When Cs3TlMo2O8 (P-3m1) is calculated with HSE06, the calculated band gap is 5.08 eV.
We ran r2SCAN on BaNb2O6 (C2/m) (absolute temperature 600 K) and found that its κ_L is 2.1 W m⁻¹ K⁻¹, its lattice thermal conductivity without isotope scattering is 2.1 W m⁻¹ K⁻¹, its lattice thermal conductivity of a polycrystal with 100 nm grains is 1.8 W m⁻¹ K⁻¹, its phonon thermal diffusivity is 0.84 mm²/s, its C_V is 2.44 MJ/(m³ K) and its anharmonic phonon line width in % of frequency (heat-capacity-weighted average) is 7.8.
When ZnPdTeO6 (P-31c) (absolute temperature 600 K) is calculated with r2SCAN, the phonon frequency below which 50% of the heat is carried for a grain size of 100 nm is 87 cm-1 and the phonon frequency below which 90% of the heat is carried for a grain size of 100 nm is 264 cm-1.
We ran r2SCAN+rVV10 on Tl3Y3PaS8 (R-3m) and found that its maximum integrated spin magnetization within an atomic sphere is 0.89 Bohr magnetons.
When positive charge carriers (holes) in beta-ZrSi (Cmcm) is calculated with HSE06 + SOC, the thermopower S with 1e+18 carriers/cm³ at 300 K is -11 uV/K, the thermopower S with 1e+19 carriers/cm³ at 300 K is -11 uV/K, the thermopower S with 1e+20 carriers/cm³ at 300 K is -11 uV/K and the thermopower S with 1e+21 carriers/cm³ at 300 K is -12 uV/K.
When Ce3Y2ThS6 (C2/m) is calculated with r2SCAN, the orbital-resolved DOS at E_F for Ce 5d (eV⁻¹ per Ce atom) is 0.72, the orbital-resolved DOS at E_F for Ce 4f (eV⁻¹ per Ce atom) is 0.92, the orbital-resolved DOS at E_F for Y 4d (eV⁻¹ per Y atom) is 0.65, the orbital-resolved DOS at E_F for Th 6d (eV⁻¹ per Th atom) is 0.71, the orbital-resolved DOS at E_F for Th 5f (eV⁻¹ per Th atom) is 0.52 and the orbital-resolved DOS at E_F for S 3p (eV⁻¹ per S atom) is 0.053.
We ran r2SCAN with HSE06 band edges on Ga on Cu's site in Cu3GaAl2Se6 (C2) (site 2a at 0 0 0, in the growth that favours it most) and found that its formation energy at the VBM for charge state +2 is -0.41 eV and its formation energy at the VBM for charge state 0 is 1.91 eV.
We ran HSE06 on CdZnTeSe (R3m) and found that its calculated band gap is 1.65 eV.
We ran r2SCAN+rVV10 on C12H8FeMoN2O4 (P2_1/m) and found that its T_C is 16 K, its mean-field critical temperature is 48 K, its paramagnetic Curie–Weiss temperature is 48 K, its width of the magnon spectrum is 9.2 meV, its stiffness constant D in the magnon dispersion E = Dq² is 12 meV Å² and its exchange constant A is 0.06 pJ/m.
We ran r2SCAN on Ba3(BO3)2 (R-3c) and found that its average QTAIM charge of Ba is 1.60 e, its average QTAIM charge of B is 2.39 e and its average QTAIM charge of O is -1.60 e.
When AgGaS2(110) deposited on ZnF2(110) is calculated with r2SCAN+rVV10, the interface separation energy is 0.595 J/m2, the shortest interatomic distance across the interface is 1.95 Å and the dipole potential step across the interface is -0.0724 eV.
When Sb on Sn's site in Cu6SnWS8 (F-43m) is calculated with r2SCAN with HSE06 band edges, the no. of unpaired electrons for defect charge +1 is 0.00, the no. of unpaired electrons for defect charge 0 is 1 and the no. of unpaired electrons for defect charge -1 is 0.00.
We ran r2SCAN on Pt7Ge2B2 (Cmmm) and found that its orbital-resolved DOS at E_F for Pt 5d (eV⁻¹ per Pt atom) is 0.18, its orbital-resolved DOS at E_F for Ge 4s (eV⁻¹ per Ge atom) is 0.043, its orbital-resolved DOS at E_F for Ge 4p (eV⁻¹ per Ge atom) is 0.19 and its orbital-resolved DOS at E_F for B 2p (eV⁻¹ per B atom) is 0.14.
When La3BeSbS7 (P63) (at 600 K) is calculated with r2SCAN, the κ_L is 0.72 W m⁻¹ K⁻¹, the lattice thermal conductivity without isotope scattering is 0.72 W m⁻¹ K⁻¹, the lattice thermal conductivity of a polycrystal with 100 nm grains is 0.64 W m⁻¹ K⁻¹, the phonon thermal diffusivity is 0.43 mm²/s, the C_V is 1.68 MJ/(m³ K) and the anharmonic phonon line width in % of frequency (heat-capacity-weighted average) is 5.4.
We ran HSE06 on KLiAgF6 (C2) and found that its calculated smallest direct gap is 2.26 eV.
When Li4RhSbO6 (C2) is calculated with r2SCAN, the conduction-band density-of-states effective mass is 7.1 m0, the conduction-band effective DOS at 300 K is 4.7e+20 per cm³, the spacing of the two lowest CBs is 0.15 eV, the hole effective mass m_h* is 5.6 m0, the m_dh* is 9.6 m0 and the 300 K effective density of valence-band states N_V is 7.5e+20 per cm³.
We ran BEEF-vdW on IrMn (P4/mmm) (+1.2% [110]/[001] shear strain) and found that its net magnetic moment μ is 0.00 Bohr magnetons per atom.
When La3ScGe2 (Immm) is calculated with r2SCAN, the average QTAIM charge of La is 1.05 e, the average QTAIM charge of Sc is 0.95 e and the average QTAIM charge of Ge is -2.06 e.
We ran r2SCAN on Ba2CaUO6 (C2/m) and found that its shortest U–O bond length is 2.08 Å, its shortest Ca–O bond length is 2.32 Å and its shortest Ba–O bond length is 2.68 Å.
When KCeTe4 (P4/nbm) is calculated with r2SCAN+rVV10, the average QTAIM charge of K is 0.80 e, the average QTAIM charge of Ce is 1.66 e and the average QTAIM charge of Te is -0.62 e.
We ran r2SCAN+rVV10 on C14H8CuF4N4O4 (P-1) and found that its energy above the convex hull is 275 meV atom⁻¹, its atomization energy per atom is 5.17 eV/atom and its mass per unit volume is 2.01 g/cm^3.
When TbNiC2 (Amm2) is calculated with r2SCAN, the ΔE_f is -0.45 eV/atom.
We ran HSE06 on a Sr_Ag center in wurtzite-kesterite Ag2ZnSiS4 (on the 2a site, fractional coordinates 0, 0.15, 0) (remark: further charges may be stable) and found that its transition level ε(+1/0) measured from the VBM is 2.91 eV and its transition level ε(+1/0) measured down from the CBM is 0.04 eV.
When CoPt2Cu (P4/mmm) is calculated with HSE12s, the lowest Γ-point phonon frequency excluding acoustic modes (imaginary reported as negative) is 73.98 cm-1.
We ran r2SCAN and r2SCAN+rVV10 on FeSn2(CN)6 (P-3) and found that its static ε_r is 8.4.
We ran HSE06 on Rb2Ag2SeS (Amm2) and found that its calculated smallest direct gap is 2.69 eV and its calculated E_gap with SO coupling is 2.59 eV.
When 1L MoSe2/Y(10-10) is calculated with r2SCAN+rVV10 (remark: the sheet didn't stay whole), the unrelaxed interfacial cleavage energy is 2.19 J/m2, the interfacial spacing is 2.05 Å, the WF of the contact is 3.49 eV and the vacuum level (VL) shift due to the added sheet is 1.17 eV.
We ran r2SCAN on MgMnGe (P4/nmm) and found that its (ρλ)_max (worst transport axis) is 43.0 ×10⁻¹⁶ Ω m².
We ran r2SCAN on Ta4Nb3Pd (P4/mmm) and found that its (ρλ)_max (worst transport axis) is 14.1 ×10⁻¹⁶ Ω m².
When Mg3Cu3S4Te2 (P3m1) (pressure: 2 GPa) is calculated with PET-OMat-S (machine-learned potential), the lowest Γ-point phonon frequency excluding acoustic modes (imaginary reported as negative) is 12.60 cm-1.
When Ti2TaW2Mo4 (C2/m) is calculated with r2SCAN, the B_0 is 227 GPa.
We ran rVV10 on ScInTe3 (Cmc2_1) and found that its ΔE_f is -0.71 eV/atom.